Calculations on positive charge carriers (holes) in trirutile zinc tantalate with r²SCAN + SOC yield a highest power factor over relaxation time (300 K) of 6.6 ×10¹⁰ W/(m K² s), a highest power factor over relaxation time (600 K) of 21 ×10¹⁰ W/(m K² s) and a highest power factor over relaxation time (900 K) of 32 ×10¹⁰ W/(m K² s). With r²SCAN + SOC, we obtain for positive charge carriers (holes) in rhombohedral Nb2Ru3Si2 [R3m] (remark: The undoped crystal's own electrons and holes change the coefficient by 10 μV/K or more up to 10¹⁸ per cm³ at 300 K, up to 10²⁰ at 600 K and up to 10²⁰ at 900 K, and the second set's often at heavier doping and lower temperature too. Those values, of which some even have their sign reversed, hang on the gap, and on giving electrons and holes the same relaxation time. HSE06 gives these bands a gap of 0.65 eV) a highest power factor over relaxation time (300 K) of 26 ×10¹⁰ W/(m K² s), a highest power factor over relaxation time (600 K) of 67 ×10¹⁰ W/(m K² s) and a highest power factor over relaxation time (900 K) of 95 ×10¹⁰ W/(m K² s). With r²SCAN + SOC, we obtain for electrons in the conduction band of orthorhombic Ga2AlN3 [Imm2] a highest power factor over relaxation time (300 K) of 2.0 ×10¹⁰ W/(m K² s), a highest power factor over relaxation time (600 K) of 5.4 ×10¹⁰ W/(m K² s) and a highest power factor over relaxation time (900 K) of 9.7 ×10¹⁰ W/(m K² s). With r²SCAN + SOC, we obtain for electrons in the conduction band of 2H-molybdenum(IV) selenide [P6_3/mmc] (remark: The undoped crystal's own electrons and holes change the coefficient by 10 μV/K or more up to 10¹⁸ per cm³ at 900 K, and the second set's often at heavier doping and lower temperature too. Those values hang on the gap, and on giving electrons and holes the same relaxation time. r2SCAN usually makes a gap too narrow. HSE06 gives these bands a gap of 1.46 eV) a highest power factor over relaxation time (300 K) of 34 ×10¹⁰ W/(m K² s), a highest power factor over relaxation time (600 K) of 75 ×10¹⁰ W/(m K² s) and a highest power factor over relaxation time (900 K) of 96 ×10¹⁰ W/(m K² s). Calculations on electrons in the conduction band of cubic Y3Au3Sb4 [I-43d] with r²SCAN + SOC (remark: The undoped crystal's own electrons and holes change the coefficient by 10 μV/K or more up to 10¹⁸ per cm³ at 600 K and up to 10¹⁹ at 900 K, and the second set's often at heavier doping and lower temperature too. Those values hang on the gap, and on giving electrons and holes the same relaxation time. r2SCAN usually makes a gap too narrow. HSE06 gives these bands a gap of 0.86 eV) yield a highest power factor over relaxation time (with a coefficient of at least 100 microvolt per K, 300 K) of 12 ×10¹⁰ W/(m K² s). Calculations on electrons in the conduction band of chalcopyrite cadmium germanium diphosphide [I-42d] with r²SCAN + SOC yield a highest power factor over relaxation time (with a coefficient of at least 100 microvolt per K, 300 K) of 11 ×10¹⁰ W/(m K² s). With HSE06 + SOC, we obtain for holes in SrTe2F10 [C2/c] a highest power factor over relaxation time (300 K) of 19 ×10¹⁰ W/(m K² s), a highest power factor over relaxation time (600 K) of 29 ×10¹⁰ W/(m K² s) and a highest power factor over relaxation time (900 K) of 30 ×10¹⁰ W/(m K² s). Calculations on holes in sulvanite-type Cu3TaSe4 [P-43m] with HSE06 + SOC yield a highest power factor over relaxation time (with a coefficient of at least 100 microvolt per K, 300 K) of 12 ×10¹⁰ W/(m K² s). Calculations on electrons in the conduction band of chalcopyrite MgSnSb2 with HSE06 + SOC yield a highest power factor over relaxation time (with a coefficient of at least 100 microvolt per K, 300 K) of 8.7 ×10¹⁰ W/(m K² s). Calculations on positive charge carriers (holes) in monoclinic LuBiO4 [P2_1/c] with r²SCAN + SOC (remark: The undoped crystal's own electrons and holes change the coefficient by 10 μV/K or more up to 10¹⁹ per cm³ at 900 K, and the second set's often at heavier doping and lower temperature too. Those values, of which some even have their sign reversed, hang on the gap, and on giving electrons and holes the same relaxation time. r2SCAN usually makes a gap too narrow. HSE06 gives these bands a gap of 2.15 eV; The holes are so heavy that they may hop rather than move in bands, which the calculation assumes) yield a highest power factor over relaxation time (300 K) of 7.9 ×10¹⁰ W/(m K² s), a highest power factor over relaxation time (600 K) of 12 ×10¹⁰ W/(m K² s) and a highest power factor over relaxation time (900 K) of 12 ×10¹⁰ W/(m K² s). With HSE06 + SOC, we obtain for positive charge carriers (holes) in orthorhombic Ba2CaWN4 [Fddd] a highest power factor over relaxation time (300 K) of 9.4 ×10¹⁰ W/(m K² s), a highest power factor over relaxation time (600 K) of 18 ×10¹⁰ W/(m K² s) and a highest power factor over relaxation time (900 K) of 21 ×10¹⁰ W/(m K² s). With HSE06 + SOC, we obtain for electrons in the conduction band of cubic CaPb3 [Pm-3m] a highest power factor over relaxation time (300 K) of 39 ×10¹⁰ W/(m K² s), a highest power factor over relaxation time (600 K) of 77 ×10¹⁰ W/(m K² s) and a highest power factor over relaxation time (900 K) of 74 ×10¹⁰ W/(m K² s). Calculations on electrons in the conduction band of tetragonal dibarium titanate (Ba2TiO4) [I4/mmm] with HSE06 + SOC yield a highest power factor over relaxation time (300 K) of 8.8 ×10¹⁰ W/(m K² s), a highest power factor over relaxation time (600 K) of 17 ×10¹⁰ W/(m K² s) and a highest power factor over relaxation time (900 K) of 25 ×10¹⁰ W/(m K² s). With r²SCAN + SOC, we obtain for positive charge carriers (holes) in orthorhombic MgCdTeSe [I2_12_12_1] a highest power factor over relaxation time (with a coefficient of at least 100 microvolt per K, 300 K) of 7.8 ×10¹⁰ W/(m K² s). Calculations on electrons in the conduction band of monoclinic Cu2ZnSiTeS3 [Cm] with HSE06 + SOC yield a highest power factor over relaxation time (300 K) of 4.9 ×10¹⁰ W/(m K² s), a highest power factor over relaxation time (600 K) of 21 ×10¹⁰ W/(m K² s) and a highest power factor over relaxation time (900 K) of 42 ×10¹⁰ W/(m K² s). With r²SCAN + SOC, we obtain for electrons in the conduction band of monoclinic Y2MgPdO6 [P2_1/c] a highest power factor over relaxation time (300 K) of 13 ×10¹⁰ W/(m K² s), a highest power factor over relaxation time (600 K) of 21 ×10¹⁰ W/(m K² s) and a highest power factor over relaxation time (900 K) of 22 ×10¹⁰ W/(m K² s). With HSE06 + SOC, we obtain for electrons in the conduction band of rhombohedral yttrium triiodide (YI3) [R-3] a highest power factor over relaxation time (300 K) of 26 ×10¹⁰ W/(m K² s), a highest power factor over relaxation time (600 K) of 39 ×10¹⁰ W/(m K² s) and a highest power factor over relaxation time (900 K) of 45 ×10¹⁰ W/(m K² s). Calculations on positive charge carriers (holes) in tetragonal zinc tin antimonide (ZnSnSb2) [I-42d] with r²SCAN + SOC (remark: The undoped crystal's own electrons and holes change the coefficient by 10 μV/K or more up to 10¹⁸ per cm³ at 300 K, up to 10¹⁹ at 600 K and up to 10²⁰ at 900 K, and the second set's often at heavier doping and lower temperature too. Those values, of which some even have their sign reversed, hang on the gap, and on giving electrons and holes the same relaxation time. r2SCAN usually makes a gap too narrow) yield a highest power factor over relaxation time (300 K) of 3.7 ×10¹⁰ W/(m K² s), a highest power factor over relaxation time (600 K) of 14 ×10¹⁰ W/(m K² s) and a highest power factor over relaxation time (900 K) of 30 ×10¹⁰ W/(m K² s). Calculations on holes in Ba3Sc(CO3)F7 [Cmcm] with r²SCAN + SOC (remark: The holes are so heavy that they may hop rather than move in bands, which the calculation assumes) yield a highest power factor over relaxation time (300 K) of 1.1 ×10¹⁰ W/(m K² s), a highest power factor over relaxation time (600 K) of 0.75 ×10¹⁰ W/(m K² s) and a highest power factor over relaxation time (900 K) of 0.67 ×10¹⁰ W/(m K² s). Calculations on electrons in the conduction band of orthorhombic CsAuS [Cmcm] with HSE06 + SOC yield a highest power factor over relaxation time (300 K) of 4.5 ×10¹⁰ W/(m K² s), a highest power factor over relaxation time (600 K) of 17 ×10¹⁰ W/(m K² s) and a highest power factor over relaxation time (900 K) of 33 ×10¹⁰ W/(m K² s). Calculations on electrons in the conduction band of β-hafnium nitride bromide with HSE06 + SOC yield a highest power factor over relaxation time (300 K) of 13 ×10¹⁰ W/(m K² s), a highest power factor over relaxation time (600 K) of 25 ×10¹⁰ W/(m K² s) and a highest power factor over relaxation time (900 K) of 38 ×10¹⁰ W/(m K² s). With HSE06 + SOC, we obtain for electrons in the conduction band of tetragonal AgAlGeSe4 [I-4] a highest power factor over relaxation time (300 K) of 6.7 ×10¹⁰ W/(m K² s), a highest power factor over relaxation time (600 K) of 20 ×10¹⁰ W/(m K² s) and a highest power factor over relaxation time (900 K) of 33 ×10¹⁰ W/(m K² s). With HSE06 + SOC, we obtain for electrons in the conduction band of monoclinic Sr2ScTaS6 [P2_1/c] a highest power factor over relaxation time (300 K) of 20 ×10¹⁰ W/(m K² s), a highest power factor over relaxation time (600 K) of 44 ×10¹⁰ W/(m K² s) and a highest power factor over relaxation time (900 K) of 64 ×10¹⁰ W/(m K² s). Calculations on holes in Sr3B2S6 [C2/c] with r²SCAN + SOC yield a highest power factor over relaxation time (300 K) of 14 ×10¹⁰ W/(m K² s), a highest power factor over relaxation time (600 K) of 23 ×10¹⁰ W/(m K² s) and a highest power factor over relaxation time (900 K) of 30 ×10¹⁰ W/(m K² s). With HSE06 + SOC, we obtain for positive charge carriers (holes) in monoclinic AgAl(SO4)2 [C2/m] a highest power factor over relaxation time (300 K) of 13 ×10¹⁰ W/(m K² s), a highest power factor over relaxation time (600 K) of 12 ×10¹⁰ W/(m K² s) and a highest power factor over relaxation time (900 K) of 11 ×10¹⁰ W/(m K² s). With r²SCAN + SOC, we obtain for electrons in In3AsP2 [Cc] a highest power factor over relaxation time (300 K) of 0.90 ×10¹⁰ W/(m K² s), a highest power factor over relaxation time (600 K) of 2.5 ×10¹⁰ W/(m K² s) and a highest power factor over relaxation time (900 K) of 4.7 ×10¹⁰ W/(m K² s). Calculations on electrons in the conduction band of rhombohedral Mg4SnGe [R-3m] with HSE06 + SOC yield a highest power factor over relaxation time (with a coefficient of at least 100 microvolt per K, 300 K) of 11 ×10¹⁰ W/(m K² s) and a highest power factor over relaxation time (with a coefficient of at least 100 microvolt per K, 600 K) of 62 ×10¹⁰ W/(m K² s). Calculations on electrons in the conduction band of orthorhombic PNF2 [Cmc2_1] with r²SCAN + SOC yield a highest power factor over relaxation time (with a coefficient of at least 100 microvolt per K, 300 K) of 3.3 ×10¹⁰ W/(m K² s). Calculations on electrons in the conduction band of orthorhombic SrCaZnAs2 [Cmc2_1] with r²SCAN + SOC (remark: The undoped crystal's own electrons and holes change the coefficient by 10 μV/K or more up to 10¹⁸ per cm³ at 900 K, and the second set's often at heavier doping and lower temperature too. Those values hang on the gap, and on giving electrons and holes the same relaxation time. r2SCAN usually makes a gap too narrow. HSE06 gives these bands a gap of 1.24 eV) yield a highest power factor over relaxation time (300 K) of 4.3 ×10¹⁰ W/(m K² s), a highest power factor over relaxation time (600 K) of 13 ×10¹⁰ W/(m K² s) and a highest power factor over relaxation time (900 K) of 22 ×10¹⁰ W/(m K² s). Calculations on electrons in Sr2Mg(BO3)2 [R-3m] with r²SCAN + SOC yield a highest power factor over relaxation time (300 K) of 3.2 ×10¹⁰ W/(m K² s), a highest power factor over relaxation time (600 K) of 8.9 ×10¹⁰ W/(m K² s) and a highest power factor over relaxation time (900 K) of 16 ×10¹⁰ W/(m K² s). Calculations on electrons in the conduction band of orthorhombic La3NbO7 [Cmcm] with r²SCAN + SOC yield a highest power factor over relaxation time (300 K) of 14 ×10¹⁰ W/(m K² s), a highest power factor over relaxation time (600 K) of 23 ×10¹⁰ W/(m K² s) and a highest power factor over relaxation time (900 K) of 31 ×10¹⁰ W/(m K² s). Calculations on electrons in the conduction band of monoclinic IrSbP [P2_1/c] with HSE06 + SOC yield a highest power factor over relaxation time (300 K) of 20 ×10¹⁰ W/(m K² s), a highest power factor over relaxation time (600 K) of 49 ×10¹⁰ W/(m K² s) and a highest power factor over relaxation time (900 K) of 69 ×10¹⁰ W/(m K² s).